chalcopyrite MgSiAs2 by HSE06 + spin-orbit coupling -> undoped conductivity over relaxation time (a, 900 K) 6.6e-05 ×10¹⁸ per Ω m s, undoped conductivity over relaxation time (c, 900 K) 6.7e-05 ×10¹⁸ per Ω m s
AuAsO3 (C2/m) by r²SCAN + spin-orbit coupling (remark: The undoped crystal's own electrons and holes change the coefficient by 10 μV/K or more up to 10²⁰ per cm³ at 300 K, up to 10²⁰ at 600 K and up to 10²¹ at 900 K, and the second set's often at heavier doping and lower temperature too. Those values, of which some even have their sign reversed, hang on the overlap, and on giving electrons and holes the same relaxation time. r2SCAN can close a real gap. HSE06 gives these bands a gap of 0.30 eV) -> undoped conductivity over relaxation time (300 K) 4.9 ×10¹⁸ per Ω m s, undoped conductivity over relaxation time (600 K) 9.4 ×10¹⁸ per Ω m s, undoped conductivity over relaxation time (900 K) 14 ×10¹⁸ per Ω m s
ordered Mg0.2Hg0.8Te (I-4m2) by r²SCAN + spin-orbit coupling (remark: The undoped crystal's own electrons and holes change the coefficient by 10 μV/K or more up to 10¹⁹ per cm³ at 300 K, up to 10¹⁹ at 600 K and up to 10²⁰ at 900 K, and the second set's often at heavier doping and lower temperature too. Those values, of which some even have their sign reversed, hang on the gap, and on giving electrons and holes the same relaxation time. r2SCAN can close a real gap. HSE06 gives these bands a gap of 0.22 eV) -> undoped conductivity over relaxation time (300 K) 0.42 ×10¹⁸ per Ω m s, undoped conductivity over relaxation time (600 K) 1.2 ×10¹⁸ per Ω m s, undoped conductivity over relaxation time (900 K) 2.1 ×10¹⁸ per Ω m s
ordered Ba0.5Sr1.5Sn (Pmc21) by r²SCAN + spin-orbit coupling (remark: The undoped crystal's own electrons and holes change the coefficient by 10 μV/K or more up to 10¹⁹ per cm³ at 600 K and up to 10²⁰ at 900 K, and the second set's often at heavier doping and lower temperature too. Those values, of which some even have their sign reversed, hang on the gap, and on giving electrons and holes the same relaxation time. r2SCAN usually makes a gap too narrow) -> undoped conductivity over relaxation time (a, 300 K) 0.00083 ×10¹⁸ per Ω m s, undoped conductivity over relaxation time (a, 600 K) 0.15 ×10¹⁸ per Ω m s, undoped conductivity over relaxation time (a, 900 K) 1.0 ×10¹⁸ per Ω m s, undoped conductivity over relaxation time (b, 300 K) 0.00012 ×10¹⁸ per Ω m s, undoped conductivity over relaxation time (b, 600 K) 0.025 ×10¹⁸ per Ω m s, undoped conductivity over relaxation time (b, 900 K) 0.21 ×10¹⁸ per Ω m s
InSb2S4Cl (C2/m) by r²SCAN + spin-orbit coupling -> undoped conductivity over relaxation time (900 K) 0.00024 ×10¹⁸ per Ω m s
RuSbS (P21/c) by HSE06 + spin-orbit coupling -> undoped conductivity over relaxation time (best conducting, 900 K) 0.0015 ×10¹⁸ per Ω m s, undoped conductivity over relaxation time (second, 900 K) 0.0012 ×10¹⁸ per Ω m s, undoped conductivity over relaxation time (third, 900 K) 0.00091 ×10¹⁸ per Ω m s
CaCuP (P63/mmc) by HSE06 + spin-orbit coupling -> undoped conductivity over relaxation time (a, 300 K) 0.0019 ×10¹⁸ per Ω m s, undoped conductivity over relaxation time (a, 600 K) 0.28 ×10¹⁸ per Ω m s, undoped conductivity over relaxation time (a, 900 K) 1.9 ×10¹⁸ per Ω m s, undoped conductivity over relaxation time (c, 300 K) 0.00069 ×10¹⁸ per Ω m s, undoped conductivity over relaxation time (c, 600 K) 0.10 ×10¹⁸ per Ω m s, undoped conductivity over relaxation time (c, 900 K) 0.67 ×10¹⁸ per Ω m s
CaGaGe (P63/mmc) by r²SCAN + spin-orbit coupling (remark: The undoped crystal's own electrons and holes change the coefficient by 10 μV/K or more up to 10²¹ per cm³ at 300 K, up to 10²¹ at 600 K and up to 10²¹ at 900 K, and the second set's often at heavier doping and lower temperature too. Those values, of which some even have their sign reversed, hang on the overlap, and on giving electrons and holes the same relaxation time. r2SCAN can close a real gap. HSE06 gives these bands no gap) -> undoped conductivity over relaxation time (300 K) 110 ×10¹⁸ per Ω m s, undoped conductivity over relaxation time (600 K) 110 ×10¹⁸ per Ω m s, undoped conductivity over relaxation time (900 K) 110 ×10¹⁸ per Ω m s
Sc2Se3 (R-3) by r²SCAN + spin-orbit coupling (remark: The undoped crystal's own electrons and holes change the coefficient by 10 μV/K or more up to 10¹⁸ per cm³ at 900 K, and the second set's often at heavier doping and lower temperature too. Those values hang on the gap, and on giving electrons and holes the same relaxation time. r2SCAN usually makes a gap too narrow. HSE06 gives these bands a gap of 1.68 eV) -> undoped conductivity over relaxation time (600 K) 0.00015 ×10¹⁸ per Ω m s, undoped conductivity over relaxation time (900 K) 0.010 ×10¹⁸ per Ω m s
Cu2InGaS4 (I-4) by r²SCAN + spin-orbit coupling (remark: The undoped crystal's own electrons and holes change the coefficient by 10 μV/K or more up to 10¹⁹ per cm³ at 900 K, and the second set's often at heavier doping and lower temperature too. Those values hang on the gap, and on giving electrons and holes the same relaxation time. r2SCAN usually makes a gap too narrow. HSE06 gives these bands a gap of 1.67 eV) -> undoped conductivity over relaxation time (600 K) 0.0030 ×10¹⁸ per Ω m s, undoped conductivity over relaxation time (900 K) 0.071 ×10¹⁸ per Ω m s
ordered Mg0.25Hg0.75Se (P-43m) by HSE06 + spin-orbit coupling -> undoped conductivity over relaxation time (600 K) 0.0079 ×10¹⁸ per Ω m s, undoped conductivity over relaxation time (900 K) 0.11 ×10¹⁸ per Ω m s
HfZr2Pd4As4 (Pm) by r²SCAN + spin-orbit coupling (remark: The undoped crystal's own electrons and holes change the coefficient by 10 μV/K or more up to 10²⁰ per cm³ at 300 K, up to 10²¹ at 600 K and up to 10²¹ at 900 K, and the second set's often at heavier doping and lower temperature too. Those values, of which some even have their sign reversed, hang on the overlap, and on giving electrons and holes the same relaxation time. r2SCAN can close a real gap. HSE06 gives these bands no gap) -> undoped conductivity over relaxation time (best conducting, 300 K) 24 ×10¹⁸ per Ω m s, undoped conductivity over relaxation time (best conducting, 600 K) 26 ×10¹⁸ per Ω m s, undoped conductivity over relaxation time (best conducting, 900 K) 30 ×10¹⁸ per Ω m s, undoped conductivity over relaxation time (second, 300 K) 21 ×10¹⁸ per Ω m s, undoped conductivity over relaxation time (second, 600 K) 23 ×10¹⁸ per Ω m s, undoped conductivity over relaxation time (second, 900 K) 26 ×10¹⁸ per Ω m s